DFT-PBEsol gives Na2H4O2BrI [Pmm2] a Debye temperature ΘD from the average sound velocity of 213.7 K.
DFT-PBEsol predicts that MgTiGa2 [P4/mmm] has a Debye temperature ΘD from the average sound velocity of 454.4 K.
DFT-r2SCAN gives orthorhombic ZrZnPbAl [Pmmm] a Debye temperature ΘD from the average sound velocity of 252.0 K.
MACE-MPA-0 (machine-learned potential) gives monoclinic Al2In4SbPAs4 [Cm] a Debye temperature ΘD from the average sound velocity of 248.5 K.
DFT-PBEsol gives tetragonal ScCu2Zn [P4/mmm] a Debye temperature ΘD from the average sound velocity of 337.0 K.
DFT-PBEsol gives RaSrSTe [R3m] a Debye temperature ΘD from the average sound velocity of 199.2 K.
DFT-PBEsol predicts that tetragonal WRh2Al [P4/mmm] has a Debye temperature ΘD from the average sound velocity of 475.2 K.
DFT-PBEsol gives tetragonal lithium metathioborate [I-42d] a Debye temperature ΘD from the average sound velocity of 543.6 K.